HoTiO3 (#62), compare: elements; DFT-PBEsol (remark: 4f moments left out); largest moment on an atom in PBEsol 0.61 μB